r2SCAN+U gives FePO4 (C2221) a hole mass (along a) of 2.9 m_e, a hole mass (along c) of 3.2 m_e and a hole mass (along b) of 3.4 m_e.
DFT (r2SCAN) predicts that LiNbO3 (P21/c) has a hole mass (along b) of 2.6 m_e, a hole mass (at 28° from a) of 8.7 m_e and a hole mass (at 5° from [101]) of 10 m_e.
r2SCAN+U predicts that BaSm2CoO5 (Immm) has a hole mass (along a) of 2.2 m_e, a hole mass (along c) of 12 m_e and a hole mass (along b) of 32 m_e.